Q: What does PBE give for Hf₃ZrAu₆In₆ (space group I4̄2m)?
A: The volume of the conventional unit cell (32 atoms) is 651.3 Å³.

Task: estimate the r2SCAN+rVV10 result for TlZnI3 (space group C2/m).
Answer: volume of the conventional unit cell 761.3 Å³, number of atoms in the cell 20 and volume per atom 38.06 Å³

Q: What does MACE-MPA-0 (machine-learned potential) give for Mg2ZnCd2O5 (space group Imm2)?
A: The volume of the conventional unit cell (20 atoms) is 279.8 Å³.

Task: estimate the SevenNet-0 (machine-learned potential) result for TiPdGe (space group Pnma).
Answer: volume of the conventional unit cell 190.0 Å³ and number of formula units Z 4

Q: What does PET-OMAD-S (machine-learned potential) give for KYNb₂O₆ (space group P4/mmm)?
A: The volume of the conventional unit cell is 126.6 Å³ and the number of formula units Z is 1.

Q: What does PBE+D3(BJ) give for MgSnO₂ (space group P4mm)?
A: The volume of the conventional unit cell is 68.30 Å³ and the number of formula units Z is 1.

Task: estimate the PET-OMAD-S (machine-learned potential) result for cubic trivanadium silicide.
Answer: volume of the conventional unit cell (8 atoms) 100.1 Å³ and volume per atom 12.52 Å³

Q: What does MACE-MPA-0 (machine-learned potential) give for Nb₃Zr₂N₅ (space group R3̄m)?
A: The volume of the conventional unit cell (hexagonal axes) is 344.5 Å³ and the number of atoms in the cell is 30.

Q: What does MACE-MPA-0 (machine-learned potential) give for cubic germanium monoselenide?
A: The volume of the conventional unit cell (Z = 4) is 181.5 Å³.

Task: estimate the r2SCAN result for Ta₂Ni₉Be (space group P4/mmm).
Answer: volume of the conventional unit cell 135.2 Å³ and number of atoms in the cell 12

Task: estimate the PBE result for calcium orthostannate (space group Pbam).
Answer: volume of the conventional unit cell 188.0 Å³, number of atoms in the cell 14 and volume per atom 13.43 Å³

Task: estimate the HSE12 result for CdAlAsTe (space group R3m).
Answer: volume of the conventional unit cell (hexagonal axes) 336.3 Å³ and number of atoms in the cell 12